First-principles data

At the r2SCAN+rVV10, harmonic level, rhombohedral B<sub>4</sub>CN<sub>4</sub> (R-3c, No. 167) shows a ratio of the lowest phonon gap's upper edge to its lower (1 if there is no gap) by r2SCAN of 1.01, a zero-point energy by r2SCAN of 157.8 meV per atom and a vibrational entropy at 298 K by r2SCAN of 63.9 J/(mol K).
According to r2SCAN, harmonic, ScMoSi (Pnma) has a ratio of the lowest phonon gap's upper edge to its lower (1 if there is no gap) by r2SCAN of 1.17, a zero-point energy by r2SCAN of 45.9 meV per atom and a vibrational entropy at 298 K by r2SCAN of 71.4 J/(mol K).
At the r2SCAN, harmonic level, tetragonal CaZnAlSbO<sub>6</sub> (P4<sub>2</sub>/n, No. 86) shows a ratio of the lowest phonon gap's upper edge to its lower (1 if there is no gap) by r2SCAN of 1, a zero-point energy by r2SCAN of 71.4 meV per atom, a vibrational entropy at 298 K by r2SCAN of 168 J/(mol K) and a harmonic heat capacity per volume at 298 K by r2SCAN of 2.95 MJ/(m³·K).
At the r2SCAN, harmonic level, orthorhombic intermetallic TaZn<sub>5</sub> (Cmmm, No. 65) (element: Zn) shows a ratio of the lowest phonon gap's upper edge to its lower (1 if there is no gap) by r2SCAN of 1, a zero-point energy by r2SCAN of 26.7 meV per atom, a vibrational entropy at 298 K by r2SCAN of 216.6 J/(mol K), a mean frequency of Zn's vibrations by r2SCAN of 146 cm⁻¹, a mean force constant of Zn by r2SCAN of 90 N/m and a root-mean-square displacement of Zn along one axis at 0 K by r2SCAN of 0.0448 Å.